{"formula": "In₄TlIBr₄", "sg": "#44", "xc": "DFT-HSE06", "formation energy from the elements [eV/atom]": -0.75}
{"formula": "YAgS₂", "sg": "#38", "xc": "PET-OMat-S (machine-learned potential)", "formation energy from the elements [eV/atom]": -1.32}